{"compound": "Zn2SeBr2", "space_group": "I-4m2", "method": "HSE06+D3", "total magnetic moment [μB per formula unit]": 0.00}
{"compound": "MgTaCo2", "space_group": "P4/mmm", "method": "DFT-PBEsol", "remark": "other calculations of this phase find no net moment", "total magnetic moment [μB per formula unit]": 0.54}
{"compound": "CoMgO2", "space_group": "Pmmm", "method": "DFT-PBEsol", "total magnetic moment [μB per formula unit]": 0.00}
{"compound": "GaPb2Br6Cl", "space_group": "P1", "method": "r2SCAN+rVV10", "total magnetic moment [μB per formula unit]": 0.00}
{"compound": "(HBr)(HI)2", "space_group": "Cmc21", "method": "r2SCAN+rVV10", "total magnetic moment [μB per formula unit]": 0.00}
{"compound": "L12 InNi3", "method": "DFT-PBEsol", "total magnetic moment [μB per formula unit]": 0.68}
{"compound": "HoSb2O4I", "space_group": "P4/mmm", "method": "DFT (r2SCAN)", "remark": "another spin order may be lower", "total magnetic moment [μB per formula unit]": 4.0}
{"compound": "VMnO4", "space_group": "Cmmm", "method": "DFT-PBEsol", "remark": "doubtful", "total magnetic moment [μB per formula unit]": 3.19}
{"compound": "Ta5TiC3", "space_group": "C2/m", "method": "DFT (r2SCAN)", "total magnetic moment [μB per formula unit]": 0.00}
{"compound": "1T-NbS2", "method": "DFT (r2SCAN)", "total magnetic moment [μB per formula unit]": 0.00}
{"compound": "GaRhMg2", "space_group": "Fm-3m", "method": "r2SCAN+rVV10", "total magnetic moment [μB per formula unit]": 0.00}
{"compound": "NiRb2O2", "space_group": "I4/mmm", "method": "hybrid DFT (HSE06)", "remark": "other calculations of this phase find no net moment", "total magnetic moment [μB per formula unit]": 2.0}
{"compound": "WNiCu2S5", "space_group": "P21/m", "method": "HSE06+D3", "total magnetic moment [μB per formula unit]": 0.00}
{"compound": "GaIn2Fe6Ti3", "space_group": "Immm", "method": "DFT (r2SCAN)", "remark": "doubtful; another spin order may be lower", "total magnetic moment [μB per formula unit]": 11.10}
{"compound": "RbICl2", "space_group": "P21/c", "method": "r2SCAN+rVV10", "total magnetic moment [μB per formula unit]": 0.00}
{"compound": "Pt4Ni3Sb", "space_group": "I4/mmm", "method": "DFT (r2SCAN)", "total magnetic moment [μB per formula unit]": 3.05}
{"compound": "ScTiNi2Ga2", "space_group": "P63/mmc", "method": "DFT (r2SCAN)", "total magnetic moment [μB per formula unit]": 0.00}
{"compound": "Sn3SbAs", "space_group": "P3m1", "method": "r2SCAN+rVV10", "total magnetic moment [μB per formula unit]": 0.00}
{"compound": "SbCNS3F6", "space_group": "P-1", "method": "r2SCAN+rVV10", "remark": "the magnetic order is undecided", "total magnetic moment [μB per formula unit]": 1.00}
{"compound": "ilmenite-type MnGeO3", "space_group": "R-3", "method": "vdW-DF2", "total magnetic moment [μB per formula unit]": 0.00}
{"compound": "Ga9Co4La11", "space_group": "Cmmm", "method": "DFT (r2SCAN)", "total magnetic moment [μB per formula unit]": 0.00}
{"compound": "RbMgCO3F", "space_group": "P-62m", "method": "DFT (r2SCAN)", "total magnetic moment [μB per formula unit]": 0.00}
{"compound": "CoSmSi", "space_group": "P4/nmm", "method": "DFT-PBEsol", "remark": "other calculations of this phase find no net moment", "total magnetic moment [μB per formula unit]": 6.07}
{"compound": "AgCu2O10S2", "space_group": "C2/m", "method": "DFT (r2SCAN)", "total magnetic moment [μB per formula unit]": 1.00}
{"compound": "BaCoTeO6", "space_group": "P312", "method": "DFT (r2SCAN)", "remark": "the magnetic order is undecided", "total magnetic moment [μB per formula unit]": 1.00}
{"compound": "Sr6CaZrB6O18", "space_group": "R-3", "method": "r2SCAN+rVV10", "total magnetic moment [μB per formula unit]": 0.00}
{"compound": "Rh2UO6", "space_group": "P42/mnm", "method": "DFT (r2SCAN)", "total magnetic moment [μB per formula unit]": 0.00}
{"compound": "CuBiS2", "space_group": "P-3m1", "method": "DFT (r2SCAN)", "total magnetic moment [μB per formula unit]": 0.00}
{"compound": "HMnO2", "space_group": "I4/m", "method": "DFT-PBEsol", "remark": "another spin order may be lower", "total magnetic moment [μB per formula unit]": 3.99}
{"compound": "MnBa3Sb2O6", "space_group": "P-3m1", "method": "PBEsol+SOC", "remark": "other calculations of this phase find no net moment", "total magnetic moment [μB per formula unit]": 4.44}
{"compound": "VMoS4", "space_group": "P-6m2", "method": "rev-vdW-DF2", "total magnetic moment [μB per formula unit]": 0.73}
{"compound": "KCo2F6", "space_group": "C2/m", "method": "r2SCAN+U", "total magnetic moment [μB per formula unit]": 0.00}